Calculated properties

| formula | symmetry | theory | remark | result |
|---|---|---|---|---|
| Fe₂Pt | Fd3̄m | r²SCAN | - | volume of the conventional unit cell (24 atoms) 311.0 Å³ |
| Be₃Te₄Zn | I4̄2m | r2SCAN+rVV10 | - | volume of the conventional unit cell (16 atoms) 381.4 Å³ |
| Mo2Ru2CN3 | P3m1 | r²SCAN | - | volume of the conventional unit cell 83.30 Å³; number of atoms in the cell 8 |
| BrSbSe | P6₃mc | rev-vdW-DF2 | - | volume of the conventional unit cell (Z = 2) 179.1 Å³; volume per atom 29.84 Å³ |
| ZnSnAs2 | P-4m2 | LDA | - | volume of the conventional unit cell (Z = 1) 96.78 Å³ |
| ClHOSr | P6₃mc | PBEsol | - | volume of the conventional unit cell 144.5 Å³; number of atoms in the cell 8 |
| LaNiSn | Pnma | r²SCAN | - | volume of the conventional unit cell (Z = 4) 269.0 Å³ |
| LiMnO₄P | R3̄ | PBEsol | not the ground state | volume of the conventional unit cell (hexagonal axes, Z = 6) 495.3 Å³; volume per atom 11.79 Å³ |
| beta′-AgZn | Pm-3m | PET-OMAD-S (machine-learned potential) | - | volume of the conventional unit cell (Z = 1) 30.23 Å³ |
| CN₆SiZr₈ | C2/m | AM05 | - | volume of the conventional unit cell 410.7 Å³; number of formula units Z 2; volume per atom 12.83 Å³ |
| Sc5Co6Al | Cmmm | r²SCAN | - | volume of the conventional unit cell 353.5 Å³; number of atoms in the cell 24 |
| Bi₈La₁₀O₂₇ | P1 | HSE06 | - | volume of the conventional unit cell (45 atoms) 817.2 Å³ |
| scheelite-type O₄VY | I4₁/a | SOGGA | - | volume of the conventional unit cell (Z = 4) 277.4 Å³ |
| AsSbSn₃ | P3m1 | r2SCAN+rVV10 | - | volume of the conventional unit cell 404.1 Å³; number of formula units Z 3 |
| AsBr₆KRb₂ | Fm3̄m | r²SCAN | - | volume of the conventional unit cell 1493 Å³; number of formula units Z 4 |
| CaLa₂Mg | P4/mmm | mBEEF | - | volume of the conventional unit cell 145.5 Å³; number of atoms in the cell 4 |